First-principles data

Compound & Symmetry & Case & Functional & Remark & Result \\
\hline
La4SbTe3 & I4/mmm & - & r2SCAN+rVV10 & - & bulk modulus 60 GPa \\
Y3Fe2Ir4 & P-1 & - & r2SCAN & - & states at the Fermi level per eV per atom of its element (Y 4d) 0.37; states at the Fermi level per eV per atom of its element (Fe 3d) 0.58; states at the Fermi level per eV per atom of its element (Ir 5d) 0.49 \\
GaNbO4 & C2/m & +3% biaxial strain in the (001) plane & r2SCAN & doubtful & electron effective mass 2.08 m_e \\
tetragonal Sc$_{2}$MgCo$_{2}$ & No. 83 & - & r2SCAN & - & magnetisation 0.14 T; spin polarisation at Fermi level 34 % \\
beta-AgI & - & - & r2SCAN+rVV10 & - & electron density of states mass 0.20 m_e; effective density of conduction states at 300 K 2.3e+18 per cm³; distance to the next conduction band 1.20 eV; hole mass 1.1 m_e; hole density of states mass 1.7 m_e; effective density of valence states at 300 K 5.4e+19 per cm³ \\
trigonal ZrSnPtS$_{6}$ & No. 156 & - & r2SCAN+rVV10 & - & formation energy -0.99 eV/atom \\
ScTiNi2 & P4/mmm & - & r2SCAN & - & volume 14.6 Å³/atom \\
zinc blende HgS & - & uniaxially strained by -1.2% along [111] & PET-OMat-S+D3(BJ) (machine-learned potential) & - & energy relative to the unstrained cell 0.720 meV/atom; uniaxial stress, positive in tension -0.759 GPa \\
tetragonal Li$_{2}$HgSiSe$_{4}$ & No. 121 & - & HSE06 & - & formation energy -0.84 eV/atom \\
orthorhombic RbAgSe$_{4}$ & No. 19 & vacant selenium site, Wyck. 4a, frac. coords. 0.13 0.68 0.62 & DD-RSH-CAM & further charges may be stable & transition level above valence band (+1/0) 0.06 eV; transition level below conduction band (+1/0) 2.23 eV; transition level above valence band (0/-2) 2.07 eV; transition level below conduction band (0/-2) 0.23 eV \\
rhombohedral Ca$_{3}$LaIn$_{4}$ & No. 166 & - & r2SCAN & - & absorption of a small sphere in water (400 to 700 nm) 19 μm²/μm³; absorption of a small sphere in water (700 to 1350 nm) 6.4 μm²/μm³ \\
La2NiPtO6 & P21/c & - & HSE06 & - & electronic permittivity 5.34; refractive index 2.31; birefringence 0.028; reflectance below the gap 0.157; electronic polarisability 17.6 Å³ per formula unit \\
WC-type zirconium monotelluride (10$\bar{1}$1)/cubic cadmium selenide (110) & - & - & r2SCAN+rVV10 & - & shortest distance across 2.64 Å; interface dipole -1.43 eV \\
hexagonal La$_{2}$PtTe & No. 194 & - & r2SCAN+rVV10 & - & colour CIELAB (L*) 58; colour CIELAB (a*) 8; colour CIELAB (b*) -10; colour CIELAB (C*) 12 \\
triclinic C$_{10}$H$_{8}$ClCuN$_{2}$S & No. 2 & - & r2SCAN+rVV10 & - & computed band gap 1.34 eV \\
TiWC2 & P63/mmc & spin-orbit: if heavy & the Boltzmann equation for a metal (r2SCAN, scaled by Ziman's formula, with PBEsol's spin-orbit correction) & - & phonon-limited resistivity at 77 K by Ziman's formula in r2SCAN, with any correction for spin-orbit coupling 2.33 μΩ cm \\